With DFT-r2SCAN, we obtain for Sc3Fe2Sn4 in C2/m a unit cell volume (18 atoms) of 382.1 Å³.
Calculations on SnTe2 in Pnnm with optB88-vdW yield a unit cell volume of 223.4 Å³ and a number of formula units Z of 2.
Calculations on NiYCaF<sub>7</sub> in P2<sub>1</sub>, monoclinic with r²SCAN+U yield a unit cell volume (Z = 8) of 1022 Å³.
Calculations on NiPd<sub>2</sub>RuGe<sub>2</sub> in P-4m2, tetragonal with GAM yield a unit cell volume (6 atoms) of 87.30 Å³ and a volume per atom of 14.55 Å³.
Calculations on Zn<sub>2</sub>MgSSe<sub>2</sub> in Cm, monoclinic with SevenNet-l3i5 (machine-learned potential) yield a unit cell volume of 281.9 Å³ and a number of atoms in the cell of 12.
With mBEEF, we obtain for PdNaCsO<sub>2</sub> in C2/m, monoclinic a unit cell volume of 409.2 Å³ and a number of atoms in the cell of 20.
Calculations on MoWO<sub>6</sub> in P4mm, tetragonal with SevenNet-0 (machine-learned potential) yield a unit cell volume (8 atoms) of 116.2 Å³.
Calculations on Ge3Se7 in C2 with r²SCAN+rVV10 yield a unit cell volume (Z = 16) of 4387 Å³.
With DFT-r2SCAN, we obtain for BiPt<sub>2</sub>Y<sub>2</sub>Sm<sub>3</sub> in I-42m, tetragonal a unit cell volume (32 atoms) of 865.3 Å³ and a volume per atom of 27.04 Å³.
Calculations on Zn<sub>3</sub>MgS<sub>2</sub>Se<sub>2</sub> in P3m1, trigonal with DFT-r2SCAN yield a unit cell volume of 175.6 Å³ and a number of formula units Z of 1.
With DFT-PBEsol, we obtain for SnSi3Ge4 in Pmm2 a unit cell volume (8 atoms) of 183.9 Å³ and a volume per atom of 22.99 Å³.
With DFT-PBEsol, we obtain for Sc<sub>2</sub>NaSbO<sub>6</sub> in R3, rhombohedral a unit cell volume (hexagonal axes) of 365.3 Å³ and a number of formula units Z of 3.
With r²SCAN+rVV10, we obtain for Ag2PdCl4 in Cmce a unit cell volume of 639.0 Å³, a number of atoms in the cell of 28 and a volume per atom of 22.82 Å³.
With DFT-PBEsol, we obtain for SiGe in P6<sub>3</sub>/mmc, hexagonal a unit cell volume (4 atoms) of 70.76 Å³.
With DFT-r2SCAN, we obtain for GaRhNb<sub>6</sub> in Pm-3, cubic a unit cell volume (8 atoms) of 136.8 Å³.
Calculations on rock-salt CdTe with DFT-PBE yield a unit cell volume (Z = 4) of 229.9 Å³.